DFT results

compound & space group & functional & result \\
\hline
Pa(SO4)3 & P63/m & DFT-r2SCAN & formation energy relative to the convex hull 0.0 meV atom⁻¹; cohesive energy (E_coh) 4.86 eV atom⁻¹; total density of states (TDOS) at E_F 0.48 per eV per atom; unenhanced Sommerfeld coefficient γ 18.1 mJ/(mol K²); mass per unit volume 4.02 g/cm^3; heat of formation with spin-orbit effects included -1.780 eV atom⁻¹ \\
Ca4RhZn & C2/c & DFT-r2SCAN & formation energy relative to the convex hull 24 meV atom⁻¹; cohesive energy (E_coh) 2.81 eV atom⁻¹; total density of states (TDOS) at E_F 0.58 per eV per atom; unenhanced Sommerfeld coefficient γ 8.16 mJ/(mol K²); mass per unit volume 3.12 g/cm^3 \\
rhombohedral GaRh4MgSc2 & R-3m & DFT-r2SCAN & formation energy relative to the convex hull 1 meV atom⁻¹; cohesive energy (E_coh) 5.24 eV atom⁻¹; total density of states (TDOS) at E_F 0.34 per eV per atom; unenhanced Sommerfeld coefficient γ 6.48 mJ/(mol K²); mass per unit volume 8.14 g/cm^3 \\
orthorhombic Al4AuSr & Cmcm & DFT-r2SCAN & formation energy relative to the convex hull 99 meV atom⁻¹; cohesive energy (E_coh) 3.62 eV atom⁻¹; total density of states (TDOS) at E_F 0.27 per eV per atom; unenhanced Sommerfeld coefficient γ 3.78 mJ/(mol K²); mass per unit volume 5.36 g/cm^3; heat of formation with spin-orbit effects included -0.377 eV atom⁻¹ \\
Ca2LaAu & Cmcm & DFT-r2SCAN & formation energy relative to the convex hull 55 meV atom⁻¹; cohesive energy (E_coh) 3.32 eV atom⁻¹; total density of states (TDOS) at E_F 0.99 per eV per atom; unenhanced Sommerfeld coefficient γ 9.32 mJ/(mol K²); mass per unit volume 5.18 g/cm^3; heat of formation with spin-orbit effects included -0.457 eV atom⁻¹ \\
orthorhombic Cd3YbO4 & Cmmm & DFT-r2SCAN & formation energy relative to the convex hull 83 meV atom⁻¹; cohesive energy (E_coh) 3.86 eV atom⁻¹; total density of states (TDOS) at E_F 0.60 per eV per atom; unenhanced Sommerfeld coefficient γ 11.20 mJ/(mol K²); mass per unit volume 8.84 g/cm^3; heat of formation with spin-orbit effects included -1.789 eV atom⁻¹ \\
CsPuAu2Sb2 & P-3m1 & r²SCAN+rVV10 & formation energy relative to the convex hull 0.0 meV atom⁻¹; cohesive energy (E_coh) 3.63 eV atom⁻¹; total density of states (TDOS) at E_F 0.07 per eV per atom; unenhanced Sommerfeld coefficient γ 1.02 mJ/(mol K²); mass per unit volume 9.18 g/cm^3; heat of formation with spin-orbit effects included -0.669 eV atom⁻¹ \\
monoclinic In9Ir2 & P21/c & DFT-r2SCAN & formation energy relative to the convex hull 0.0 meV atom⁻¹; cohesive energy (E_coh) 3.47 eV atom⁻¹; total density of states (TDOS) at E_F 0.26 per eV per atom; unenhanced Sommerfeld coefficient γ 6.8 mJ/(mol K²); mass per unit volume 9.76 g/cm^3; heat of formation with spin-orbit effects included -0.206 eV atom⁻¹ \\